Calculated properties

formula; symmetry; method; result
tetragonal tungsten disilicide; -; DFT (PBEsol); volume of the conventional unit cell (Z = 2) 80.16 Å³
InAgSeTe; R-3m; PET-OMat-S (machine-learned potential); cell volume V (hexagonal axes, 24 atoms) 667.9 Å³
LiBaGaSb2; I-4m2; DFT (PBEsol); "cell volume 270.4 Å³; number of formula units Z 2; volume per atom 27.04 Å³"
ThSi2-type yttrium disilicide; I41/amd; DFT (PBEsol); cell volume V (12 atoms) 224.5 Å³
cubic BaTiO3; Pm-3m; WC; unit-cell volume (Z = 1) 63.11 Å³
LiInHfZrS6; C2/c; r2SCAN+rVV10; "cell volume (Z = 8) 1768 Å³; volume per atom 22.10 Å³"
YZrPt2; P21/m; DFT (r2SCAN); cell volume V (Z = 2) 165.0 Å³
ordered In0.25Ga0.75N; Cm; DFT (LDA); cell volume (16 atoms) 192.5 Å³
Nb2ZnBi2; Immm; DFT (PBE); "volume of the conventional unit cell 221.0 Å³; number of formula units Z 2"
BaSr5In6; Cmmm; DFT (r2SCAN); "conventional cell volume (Z = 2) 822.5 Å³; volume per atom 34.27 Å³"
BaAs2O4; R-3m; r2SCAN+D3(BJ); "unit cell volume (hexagonal axes, Z = 3) 354.0 Å³; volume per atom 16.86 Å³"
Y2C2HBr; Cm; r2SCAN+rVV10; "volume of the conventional unit cell (12 atoms) 204.6 Å³; volume per atom 17.05 Å³"